r²SCAN+D3(BJ)+SOC run on HfTiSe4 (hafnium titanium selenide) [#10], pressurized to 2 GPa finished: density of states within about 0.2 eV of the Fermi level = 0.157 states/eV per atom
PBEsol run on rock salt HgO, I4/mmm before relaxation finished: density of states within about 0.2 eV of the Fermi level = 0.380 states/eV per atom, mean Fermi velocity = 3.212 10⁵ m/s, energy relative to the rocksalt structure = 0.00 meV/atom
BEEF-vdW run on Mg5Pd4Ni intermetallic [#123], (110) surface, 8.5-Å-thick slab (remark: doubtful) finished: density of states within about 0.2 eV of the Fermi level = 0.388 states/eV per atom
PBEsol run on Ni3Au intermetallic [#194] finished: density of states within about 0.2 eV of the Fermi level = 1.821 states/eV per atom, spin polarisation near the Fermi level = -76.66 %, shear modulus (Hill average) = 58.38 GPa, Young's modulus (Hill average) = 160.2 GPa, elastic constant C11 = 297.3 GPa, elastic constant C12 = 181.2 GPa
r²SCAN+SOC run on Mg2Sc2Cd3Zn intermetallic [#115] finished: density of states within about 0.2 eV of the Fermi level = 0.348 states/eV per atom
AM05 run on MnFe3Te4 (manganese iron telluride) [#111] finished: density of states within about 0.2 eV of the Fermi level = 1.211 states/eV per atom, spin polarisation near the Fermi level = 33.24 %, largest spin moment on one atom = 2.941 μB
LAK run on TaSb2 (tantalum antimonide) [#139], in the unit cell of HfSb2 finished: density of states within about 0.2 eV of the Fermi level = 0.541 states/eV per atom
PBEsol run on Ba2ZnCd [P4/mmm] finished: density of states within about 0.2 eV of the Fermi level = 0.723 states/eV per atom, mean Fermi velocity = 5.654 10⁵ m/s, shear modulus (Hill average) = 16.70 GPa, Young's modulus (Hill average) = 40.74 GPa, elastic constant C11 = 48.84 GPa, elastic constant C12 = 7.70 GPa
rVV10 run on ZrWSeTe3 [#156] finished: density of states within about 0.2 eV of the Fermi level = 0.325 states/eV per atom, shear modulus (Hill average) = 17.49 GPa, Young's modulus (Hill average) = 45.31 GPa, elastic constant C11 = 93.90 GPa, elastic constant C12 = 36.23 GPa, elastic constant C13 = 14.48 GPa
TM run on Hf3TaCu4 intermetallic [#123] finished: density of states within about 0.2 eV of the Fermi level = 1.187 states/eV per atom
r2SCAN run on Ti2CuAl2 intermetallic [#107], biaxial ε_∥ = -2%, (001) plane finished: density of states within about 0.2 eV of the Fermi level = 0.629 states/eV per atom, energy relative to the unstrained cell = 6.426 meV/atom, mean in-plane stress, positive in tension = -3.228 GPa
HSE12s run on TiWSi4 (titanium tungsten silicide) [#22] finished: density of states within about 0.2 eV of the Fermi level = 0.194 states/eV per atom
TPSS run on hcp Ru [P63/mmc], +3% uniaxial strain along [0001] finished: density of states within about 0.2 eV of the Fermi level = 0.840 states/eV per atom, mean Fermi velocity = 6.354 10⁵ m/s
r2SCAN run on EuC2 (europium carbide) [#139], biaxial ε_∥ = +1%, (001) plane (remark: doubtful: the average over energy may be far from the value at the Fermi level itself, and can even change the other way) finished: density of states within about 0.2 eV of the Fermi level = 1.590 states/eV per atom, mean Fermi velocity = 0.759 10⁵ m/s, spin polarisation near the Fermi level = 93.69 %
LDA run on WC-type NbN, +1.5% shear deformation between [0001] and [11-20] finished: density of states within about 0.2 eV of the Fermi level = 0.130 states/eV per atom, energy relative to the unstrained cell = 1.844 meV/atom, shear stress = 3.763 GPa
AM05 run on ZrPdGe (zirconium palladium germanide) [#186] finished: density of states within about 0.2 eV of the Fermi level = 0.292 states/eV per atom, energy relative to the Pnma structure = 99.84 meV/atom